Computed values

[DFT (r2SCAN)] Ca2LaRuO6 (space group P21/c): volume per atom = 14 Å³ per atom